[the study of adsorption in HSE06 (starting from r2SCAN+rVV10's structures)] half-Heusler TaRuSb(110) slab: adsorption energy of H by HSE06 = -0.85 eV